{"formula": "SrCa₃Cu", "sg": "P2₁/m, monoclinic", "xc": "isotropic Eliashberg theory in r2SCAN", "superconducting critical temperature Tc (isotropic Migdal–Eliashberg, r2SCAN) [K]": 0.0}